First-principles data

Crystal	Symmetry	System	Functional	Remark	Result
alpha-Sn2P2O7	P21/c	holes	r2SCAN + spin-orbit coupling	-	S at carrier concentration 1e+18 cm⁻³ and T = 300 K 634 uV/K; S at carrier concentration 1e+19 cm⁻³ and T = 300 K 437 uV/K; S at carrier concentration 1e+20 cm⁻³ and T = 300 K 249 uV/K; S at carrier concentration 1e+21 cm⁻³ and T = 300 K 97 uV/K
mercury cadmium sulfide (HgCdS2)	R3m	mobile electrons	r2SCAN + spin-orbit coupling	The undoped crystal's own electrons and holes change the coefficient by 10 μV/K or more up to 10¹⁸ per cm³ at 900 K, and the second set's often at heavier doping and lower temperature too. Those values hang on the gap, and on giving electrons and holes the same relaxation time. r2SCAN usually makes a gap too narrow. HSE06 gives these bands a gap of 1.11 eV	S at carrier concentration 1e+18 cm⁻³ and T = 300 K -174 uV/K; S at carrier concentration 1e+19 cm⁻³ and T = 300 K -58 uV/K
CaTi2SnO6	Amm2	electrons	r2SCAN + spin-orbit coupling	-	S at carrier concentration 1e+18 cm⁻³ and T = 300 K -618 uV/K; S at carrier concentration 1e+19 cm⁻³ and T = 300 K -420 uV/K; S at carrier concentration 1e+20 cm⁻³ and T = 300 K -228 uV/K; S at carrier concentration 1e+21 cm⁻³ and T = 300 K -60 uV/K
barium palladium phosphide (BaPd2P2)	P4/mmm	mobile electrons	r2SCAN + spin-orbit coupling	The undoped crystal's own electrons and holes change the coefficient by 10 μV/K or more up to 10²¹ per cm³ at 300 K, up to 10²¹ at 600 K and up to 10²¹ at 900 K, and the second set's often at heavier doping and lower temperature too. Those values hang on the overlap, and on giving electrons and holes the same relaxation time. r2SCAN can close a real gap	S at carrier concentration 1e+18 cm⁻³ and T = 300 K -1 uV/K; S at carrier concentration 1e+19 cm⁻³ and T = 300 K -1 uV/K; S at carrier concentration 1e+20 cm⁻³ and T = 300 K -1 uV/K; S at carrier concentration 1e+21 cm⁻³ and T = 300 K 0 uV/K
Rb2SrSe2O8	R-3m	mobile electrons	r2SCAN + spin-orbit coupling	-	S at carrier concentration 1e+18 cm⁻³ and T = 300 K -410 uV/K; S at carrier concentration 1e+19 cm⁻³ and T = 300 K -219 uV/K; S at carrier concentration 1e+20 cm⁻³ and T = 300 K -72 uV/K
bismuth fluoride (BiF5)	I4/m	mobile electrons	HSE06 + spin-orbit coupling	-	S at carrier concentration 1e+18 cm⁻³ and T = 300 K -484 uV/K; S at carrier concentration 1e+19 cm⁻³ and T = 300 K -289 uV/K; S at carrier concentration 1e+20 cm⁻³ and T = 300 K -118 uV/K; S at carrier concentration 1e+21 cm⁻³ and T = 300 K -31 uV/K
BaZnOS	Cmcm	holes	r2SCAN + spin-orbit coupling	-	S at carrier concentration 1e+18 cm⁻³ and T = 300 K 497 uV/K; S at carrier concentration 1e+19 cm⁻³ and T = 300 K 301 uV/K; S at carrier concentration 1e+20 cm⁻³ and T = 300 K 128 uV/K; S at carrier concentration 1e+21 cm⁻³ and T = 300 K 36 uV/K
indium aluminum arsenide (In7AlAs8)	F-43m	mobile electrons	r2SCAN + spin-orbit coupling	The undoped crystal's own electrons and holes change the coefficient by 10 μV/K or more up to 10¹⁸ per cm³ at 900 K, and the second set's often at heavier doping and lower temperature too. Those values hang on the gap, and on giving electrons and holes the same relaxation time. r2SCAN usually makes a gap too narrow. HSE06 gives these bands a gap of 0.63 eV	S at carrier concentration 1e+18 cm⁻³ and T = 300 K -100 uV/K; S at carrier concentration 1e+19 cm⁻³ and T = 300 K -35 uV/K
scandium selenide (ScSe2)	C2/m	holes	r2SCAN + spin-orbit coupling	The undoped crystal's own electrons and holes change the coefficient by 10 μV/K or more up to 10¹⁹ per cm³ at 600 K and up to 10¹⁹ at 900 K, and the second set's often at heavier doping and lower temperature too. Those values hang on the gap, and on giving electrons and holes the same relaxation time. r2SCAN usually makes a gap too narrow. HSE06 gives these bands a gap of 0.87 eV	S at carrier concentration 1e+18 cm⁻³ and T = 300 K 438 uV/K; S at carrier concentration 1e+19 cm⁻³ and T = 300 K 245 uV/K; S at carrier concentration 1e+20 cm⁻³ and T = 300 K 90 uV/K; S at carrier concentration 1e+21 cm⁻³ and T = 300 K 38 uV/K
intermetallic Pt2CuIn	P4/mmm	holes	r2SCAN + spin-orbit coupling	The undoped crystal's own electrons and holes change the coefficient by 10 μV/K or more up to 10²¹ per cm³ at 300 K, up to 10²¹ at 600 K and up to 10²¹ at 900 K, and the second set's often at heavier doping and lower temperature too. Those values hang on the overlap, and on giving electrons and holes the same relaxation time	S at carrier concentration 1e+18 cm⁻³ and T = 300 K 1 uV/K; S at carrier concentration 1e+19 cm⁻³ and T = 300 K 1 uV/K; S at carrier concentration 1e+20 cm⁻³ and T = 300 K 1 uV/K; S at carrier concentration 1e+21 cm⁻³ and T = 300 K 1 uV/K
zinc-blende GaP	F-43m	electrons	HSE06 + spin-orbit coupling	-	S at carrier concentration 1e+18 cm⁻³ and T = 300 K -526 uV/K; S at carrier concentration 1e+19 cm⁻³ and T = 300 K -329 uV/K; S at carrier concentration 1e+20 cm⁻³ and T = 300 K -145 uV/K; S at carrier concentration 1e+21 cm⁻³ and T = 300 K -48 uV/K
Bi3AsS6	P21/m	electrons	r2SCAN + spin-orbit coupling	The undoped crystal's own electrons and holes change the coefficient by 10 μV/K or more up to 10¹⁸ per cm³ at 600 K and up to 10¹⁹ at 900 K, and the second set's often at heavier doping and lower temperature too. Those values hang on the gap, and on giving electrons and holes the same relaxation time. r2SCAN usually makes a gap too narrow. HSE06 gives these bands a gap of 0.95 eV	S at carrier concentration 1e+18 cm⁻³ and T = 300 K -425 uV/K; S at carrier concentration 1e+19 cm⁻³ and T = 300 K -234 uV/K; S at carrier concentration 1e+20 cm⁻³ and T = 300 K -89 uV/K; S at carrier concentration 1e+21 cm⁻³ and T = 300 K -26 uV/K
C6H4Cu2N4S2	P21/c	mobile electrons	r2SCAN + spin-orbit coupling	The undoped crystal's own electrons and holes change the coefficient by 10 μV/K or more up to 10¹⁹ per cm³ at 900 K, and the second set's often at heavier doping and lower temperature too. Those values, of which some even have their sign reversed, hang on the gap, and on giving electrons and holes the same relaxation time. r2SCAN usually makes a gap too narrow. HSE06 gives these bands a gap of 2.05 eV; The electrons are so heavy that they may hop rather than move in bands, which the calculation assumes	S at carrier concentration 1e+18 cm⁻³ and T = 300 K -729 uV/K; S at carrier concentration 1e+19 cm⁻³ and T = 300 K -531 uV/K; S at carrier concentration 1e+20 cm⁻³ and T = 300 K -332 uV/K; S at carrier concentration 1e+21 cm⁻³ and T = 300 K -131 uV/K
parakeldyshite (ZrNa2Si2O7)	-	holes	HSE06 + spin-orbit coupling	-	S at carrier concentration 1e+18 cm⁻³ and T = 300 K 672 uV/K; S at carrier concentration 1e+19 cm⁻³ and T = 300 K 474 uV/K; S at carrier concentration 1e+20 cm⁻³ and T = 300 K 278 uV/K; S at carrier concentration 1e+21 cm⁻³ and T = 300 K 98 uV/K
Ca6ZrO8	Fm-3m	electrons	HSE06 + spin-orbit coupling	-	S at carrier concentration 1e+18 cm⁻³ and T = 300 K -558 uV/K; S at carrier concentration 1e+19 cm⁻³ and T = 300 K -361 uV/K; S at carrier concentration 1e+20 cm⁻³ and T = 300 K -176 uV/K; S at carrier concentration 1e+21 cm⁻³ and T = 300 K -50 uV/K
Mg3ZnO4	P4/mmm	electrons	r2SCAN + spin-orbit coupling	-	S at carrier concentration 1e+18 cm⁻³ and T = 300 K -358 uV/K; S at carrier concentration 1e+19 cm⁻³ and T = 300 K -173 uV/K; S at carrier concentration 1e+20 cm⁻³ and T = 300 K -50 uV/K
Sr7H12Br2	P-6	holes	HSE06 + spin-orbit coupling	-	S at carrier concentration 1e+18 cm⁻³ and T = 300 K 674 uV/K; S at carrier concentration 1e+19 cm⁻³ and T = 300 K 476 uV/K; S at carrier concentration 1e+20 cm⁻³ and T = 300 K 283 uV/K; S at carrier concentration 1e+21 cm⁻³ and T = 300 K 107 uV/K
IrSbP	P21/c	mobile electrons	HSE06 + spin-orbit coupling	-	S at carrier concentration 1e+18 cm⁻³ and T = 300 K -630 uV/K; S at carrier concentration 1e+19 cm⁻³ and T = 300 K -433 uV/K; S at carrier concentration 1e+20 cm⁻³ and T = 300 K -243 uV/K; S at carrier concentration 1e+21 cm⁻³ and T = 300 K -100 uV/K
topaz (Al2SiO4F2)	-	holes	r2SCAN + spin-orbit coupling	-	S at carrier concentration 1e+18 cm⁻³ and T = 300 K 643 uV/K; S at carrier concentration 1e+19 cm⁻³ and T = 300 K 445 uV/K; S at carrier concentration 1e+20 cm⁻³ and T = 300 K 251 uV/K; S at carrier concentration 1e+21 cm⁻³ and T = 300 K 90 uV/K
B32 InNa	-	holes	HSE06 + spin-orbit coupling	-	S at carrier concentration 1e+18 cm⁻³ and T = 300 K -14 uV/K; S at carrier concentration 1e+19 cm⁻³ and T = 300 K -14 uV/K; S at carrier concentration 1e+20 cm⁻³ and T = 300 K -13 uV/K; S at carrier concentration 1e+21 cm⁻³ and T = 300 K 6 uV/K
HgCu2SiSe4	I-42m	mobile electrons	r2SCAN + spin-orbit coupling	The undoped crystal's own electrons and holes change the coefficient by 10 μV/K or more up to 10¹⁸ per cm³ at 600 K and up to 10¹⁹ at 900 K, and the second set's often at heavier doping and lower temperature too. Those values hang on the gap, and on giving electrons and holes the same relaxation time. r2SCAN usually makes a gap too narrow. HSE06 gives these bands a gap of 0.88 eV	S at carrier concentration 1e+18 cm⁻³ and T = 300 K -159 uV/K; S at carrier concentration 1e+19 cm⁻³ and T = 300 K -60 uV/K; S at carrier concentration 1e+20 cm⁻³ and T = 300 K -54 uV/K
RhAsO4	I41md	mobile electrons	r2SCAN + spin-orbit coupling	The undoped crystal's own electrons and holes change the coefficient by 10 μV/K or more up to 10¹⁸ per cm³ at 300 K, up to 10¹⁹ at 600 K and up to 10²⁰ at 900 K, and the second set's often at heavier doping and lower temperature too. Those values hang on the gap, and on giving electrons and holes the same relaxation time. r2SCAN usually makes a gap too narrow. HSE06 gives these bands a gap of 1.50 eV	S at carrier concentration 1e+18 cm⁻³ and T = 300 K -406 uV/K; S at carrier concentration 1e+19 cm⁻³ and T = 300 K -261 uV/K; S at carrier concentration 1e+20 cm⁻³ and T = 300 K -96 uV/K; S at carrier concentration 1e+21 cm⁻³ and T = 300 K -22 uV/K
barium indium gallium oxide (Ba2InGaO5)	Imma	holes	r2SCAN + spin-orbit coupling	-	S at carrier concentration 1e+18 cm⁻³ and T = 300 K 534 uV/K; S at carrier concentration 1e+19 cm⁻³ and T = 300 K 336 uV/K; S at carrier concentration 1e+20 cm⁻³ and T = 300 K 140 uV/K; S at carrier concentration 1e+21 cm⁻³ and T = 300 K 20 uV/K
calcium titanium oxide (Ca3Ti2O7)	Cmc21	mobile electrons	HSE06 + spin-orbit coupling	-	S at carrier concentration 1e+18 cm⁻³ and T = 300 K -573 uV/K; S at carrier concentration 1e+19 cm⁻³ and T = 300 K -375 uV/K; S at carrier concentration 1e+20 cm⁻³ and T = 300 K -184 uV/K; S at carrier concentration 1e+21 cm⁻³ and T = 300 K -36 uV/K
Ag2MgSiSe3S	Cm	electrons	HSE06 + spin-orbit coupling	-	S at carrier concentration 1e+18 cm⁻³ and T = 300 K -285 uV/K; S at carrier concentration 1e+19 cm⁻³ and T = 300 K -115 uV/K; S at carrier concentration 1e+20 cm⁻³ and T = 300 K -30 uV/K
barium zinc oxide (BaZnO2)	Cmcm	holes	r2SCAN + spin-orbit coupling	-	S at carrier concentration 1e+18 cm⁻³ and T = 300 K 673 uV/K; S at carrier concentration 1e+19 cm⁻³ and T = 300 K 475 uV/K; S at carrier concentration 1e+20 cm⁻³ and T = 300 K 277 uV/K; S at carrier concentration 1e+21 cm⁻³ and T = 300 K 88 uV/K
AgNbO7Se2	Cmcm	mobile electrons	r2SCAN + spin-orbit coupling	-	S at carrier concentration 1e+18 cm⁻³ and T = 300 K -663 uV/K; S at carrier concentration 1e+19 cm⁻³ and T = 300 K -464 uV/K; S at carrier concentration 1e+20 cm⁻³ and T = 300 K -268 uV/K; S at carrier concentration 1e+21 cm⁻³ and T = 300 K -90 uV/K
Be2SeS	P-4m2	holes	HSE06 + spin-orbit coupling	-	S at carrier concentration 1e+18 cm⁻³ and T = 300 K 448 uV/K; S at carrier concentration 1e+19 cm⁻³ and T = 300 K 265 uV/K; S at carrier concentration 1e+20 cm⁻³ and T = 300 K 133 uV/K; S at carrier concentration 1e+21 cm⁻³ and T = 300 K 48 uV/K
intermetallic SrMg2Bi2	P-3m1	holes	HSE06 + spin-orbit coupling	-	S at carrier concentration 1e+18 cm⁻³ and T = 300 K 384 uV/K; S at carrier concentration 1e+19 cm⁻³ and T = 300 K 196 uV/K; S at carrier concentration 1e+20 cm⁻³ and T = 300 K 61 uV/K
ZrGeSe3S	Cmc21	holes	HSE06 + spin-orbit coupling	-	S at carrier concentration 1e+18 cm⁻³ and T = 300 K 422 uV/K; S at carrier concentration 1e+19 cm⁻³ and T = 300 K 230 uV/K; S at carrier concentration 1e+20 cm⁻³ and T = 300 K 81 uV/K; S at carrier concentration 1e+21 cm⁻³ and T = 300 K 23 uV/K
PbC10N2H8Br2	C2/m	holes	r2SCAN + spin-orbit coupling	-	S at carrier concentration 1e+18 cm⁻³ and T = 300 K 687 uV/K; S at carrier concentration 1e+19 cm⁻³ and T = 300 K 489 uV/K; S at carrier concentration 1e+20 cm⁻³ and T = 300 K 292 uV/K; S at carrier concentration 1e+21 cm⁻³ and T = 300 K 105 uV/K
calcium indium sulfide (CaIn2S4)	Cccm	mobile electrons	HSE06 + spin-orbit coupling	-	S at carrier concentration 1e+18 cm⁻³ and T = 300 K -352 uV/K; S at carrier concentration 1e+19 cm⁻³ and T = 300 K -178 uV/K; S at carrier concentration 1e+20 cm⁻³ and T = 300 K -123 uV/K; S at carrier concentration 1e+21 cm⁻³ and T = 300 K -39 uV/K